DFT results

Crystal, Space group, Case, Theory, Remark, Result
SrCoH3, Pm-3m, "double counting: fixed, kelvin: 600", PBEsol+DMFT at 600 K with a fixed double counting, -, "magnetic ions' share of the states at the poorer edge of the gap by DMFT, taken as 0 if there is no gap or a wide band sets it 70 %"
Li3CrO4, Pmn21, "double counting: following, kelvin: 1200", PBEsol+DMFT at 1200 K, -, "magnetic ions' share of the states at the poorer edge of the gap by DMFT, taken as 0 if there is no gap or a wide band sets it 0.0 %"
K2Ti2Bi2O, I4/mmm, "double counting: fixed, kelvin: 600", PBEsol+DMFT at 600 K with a fixed double counting, -, "magnetic ions' share of the states at the poorer edge of the gap by DMFT, taken as 0 if there is no gap or a wide band sets it 0.0 %"
V3S4, C2/m, "double counting: fixed, kelvin: 600", PBEsol+DMFT at 600 K with a fixed double counting, -, "magnetic ions' share of the states at the poorer edge of the gap by DMFT, taken as 0 if there is no gap or a wide band sets it 0.0 %"
cubic SrMoO3, Pm-3m, "double counting: following, kelvin: 600", PBEsol+DMFT at 600 K, -, "magnetic ions' share of the states at the poorer edge of the gap by DMFT, taken as 0 if there is no gap or a wide band sets it 0.0 %"
Mn3Al, I4/mmm, "double counting: fixed, kelvin: 600", PBEsol+DMFT at 600 K with a fixed double counting, -, "magnetic ions' share of the states at the poorer edge of the gap by DMFT, taken as 0 if there is no gap or a wide band sets it 0.0 %"
KNi2TeSe, I4mm, "double counting: fixed, kelvin: 600", PBEsol+DMFT at 600 K with a fixed double counting, -, "magnetic ions' share of the states at the poorer edge of the gap by DMFT, taken as 0 if there is no gap or a wide band sets it 0.0 %"
CaCuO2, P4/mmm, "double counting: following, kelvin: 600", PBEsol+DMFT at 600 K, -, "magnetic ions' share of the states at the poorer edge of the gap by DMFT, taken as 0 if there is no gap or a wide band sets it 0.0 %"
CrBO3, R-3c, "double counting: following, kelvin: 600", PBEsol+DMFT at 600 K, -, "magnetic ions' share of the states at the poorer edge of the gap by DMFT, taken as 0 if there is no gap or a wide band sets it 78 %"
CoTl8O, R-3m, "double counting: fixed, kelvin: 600", PBEsol+DMFT at 600 K with a fixed double counting, -, "magnetic ions' share of the states at the poorer edge of the gap by DMFT, taken as 0 if there is no gap or a wide band sets it 0.0 %"
L10 FePt, P4/mmm, "double counting: fixed, kelvin: 600", PBEsol+DMFT at 600 K with a fixed double counting, -, "magnetic ions' share of the states at the poorer edge of the gap by DMFT, taken as 0 if there is no gap or a wide band sets it 0.0 %"
LiFe6Ge6, P6/mmm, "double counting: fixed, kelvin: 600", PBEsol+DMFT at 600 K with a fixed double counting, -, "magnetic ions' share of the states at the poorer edge of the gap by DMFT, taken as 0 if there is no gap or a wide band sets it 0.0 %"
MnSe, P4/nmm, "double counting: following, kelvin: 600", PBEsol+DMFT at 600 K, -, "magnetic ions' share of the states at the poorer edge of the gap by DMFT, taken as 0 if there is no gap or a wide band sets it 0.0 %"
FeRhSb, F-43m, "double counting: fixed, kelvin: 600", PBEsol+DMFT at 600 K with a fixed double counting, -, "magnetic ions' share of the states at the poorer edge of the gap by DMFT, taken as 0 if there is no gap or a wide band sets it 0.0 %"
PrNiTeO6, C2, "u: 7.0, j: 0.7, double counting: following, kelvin: 1200", PBEsol+DMFT at 1200 K with U = 7 eV and J = 0.7 eV, 4f levels left out, "magnetic ions' share of the states at the poorer edge of the gap by DMFT, taken as 0 if there is no gap or a wide band sets it 1 %"
Sr2Bi2Ti2OF2, I4/mmm, -, PBEsol+DMFT at 600 K, -, "magnetic ions' share of the states at the poorer edge of the gap by DMFT, taken as 0 if there is no gap or a wide band sets it 0.0 %"
CoNiSb2, P-3m1, "double counting: fixed, kelvin: 600", PBEsol+DMFT at 600 K with a fixed double counting, -, "magnetic ions' share of the states at the poorer edge of the gap by DMFT, taken as 0 if there is no gap or a wide band sets it 0.0 %"
O3-type NaCrS2, R-3m, "double counting: following, kelvin: 600", PBEsol+DMFT at 600 K, -, "magnetic ions' share of the states at the poorer edge of the gap by DMFT, taken as 0 if there is no gap or a wide band sets it 62 %; mean lasting moment of the Cr atoms by DMFT 3.1 μB"
Co2Rh4GaAl, R-3m, "double counting: fixed, kelvin: 600", PBEsol+DMFT at 600 K with a fixed double counting, -, "magnetic ions' share of the states at the poorer edge of the gap by DMFT, taken as 0 if there is no gap or a wide band sets it 0.0 %; mean lasting moment of the Co atoms by DMFT 1.9 μB"
MgCrP2O7, C2, -, PBEsol+DMFT at 600 K, -, "magnetic ions' share of the states at the poorer edge of the gap by DMFT, taken as 0 if there is no gap or a wide band sets it 84 %; mean lasting moment of the Cr atoms by DMFT 3.9 μB"
Sr2CrRuO6, Cmc21, "double counting: following, kelvin: 600", PBEsol+DMFT at 600 K, -, "magnetic ions' share of the states at the poorer edge of the gap by DMFT, taken as 0 if there is no gap or a wide band sets it 42 %"
FeCrO3, R-3, "double counting: following, kelvin: 600", PBEsol+DMFT at 600 K, -, "magnetic ions' share of the states at the poorer edge of the gap by DMFT, taken as 0 if there is no gap or a wide band sets it 18 %"
MgCo7, Im-3m, "double counting: fixed, kelvin: 600", PBEsol+DMFT at 600 K with a fixed double counting, -, "magnetic ions' share of the states at the poorer edge of the gap by DMFT, taken as 0 if there is no gap or a wide band sets it 0.0 %; mean lasting moment of the Co atoms by DMFT 1.1 μB"
CaMnSi, P4/nmm, "double counting: following, kelvin: 600", PBEsol+DMFT at 600 K, -, "magnetic ions' share of the states at the poorer edge of the gap by DMFT, taken as 0 if there is no gap or a wide band sets it 0.0 %"
NaCr4O2N3, R-3m, "double counting: following, kelvin: 600", PBEsol+DMFT at 600 K, -, "magnetic ions' share of the states at the poorer edge of the gap by DMFT, taken as 0 if there is no gap or a wide band sets it 50 %"
BeMnSiO4, Pc, "double counting: following, kelvin: 600", PBEsol+DMFT at 600 K, -, "magnetic ions' share of the states at the poorer edge of the gap by DMFT, taken as 0 if there is no gap or a wide band sets it 0.0 %; mean lasting moment of the Mn atoms by DMFT 4.9 μB"
VReMn, I4mm, "double counting: fixed, kelvin: 600", PBEsol+DMFT at 600 K with a fixed double counting, -, "magnetic ions' share of the states at the poorer edge of the gap by DMFT, taken as 0 if there is no gap or a wide band sets it 0.0 %"
Lu3Co9In2, Cmmm, "double counting: fixed, kelvin: 600", PBEsol+DMFT at 600 K with a fixed double counting, -, "magnetic ions' share of the states at the poorer edge of the gap by DMFT, taken as 0 if there is no gap or a wide band sets it 0.0 %; mean lasting moment of the Co atoms by DMFT 0.7 μB"
Y6Ni16Si7, Fm-3m, -, PBEsol+DMFT at 600 K with a fixed double counting, -, "magnetic ions' share of the states at the poorer edge of the gap by DMFT, taken as 0 if there is no gap or a wide band sets it 0.0 %"
FeTcO3, Pnma, "double counting: fixed, kelvin: 600", PBEsol+DMFT at 600 K with a fixed double counting, -, "magnetic ions' share of the states at the poorer edge of the gap by DMFT, taken as 0 if there is no gap or a wide band sets it 49 %"
MnCr2O4, Fd-3m, "double counting: following, kelvin: 600", PBEsol+DMFT at 600 K, -, "magnetic ions' share of the states at the poorer edge of the gap by DMFT, taken as 0 if there is no gap or a wide band sets it 77 %; mean lasting moment of the Cr atoms by DMFT 2.9 μB"
galaxite (MnAl2O4), -, "u: 6.6, double counting: following, kelvin: 600", PBEsol+DMFT at 600 K with U = 6.6 eV, -, "magnetic ions' share of the states at the poorer edge of the gap by DMFT, taken as 0 if there is no gap or a wide band sets it 0.0 %"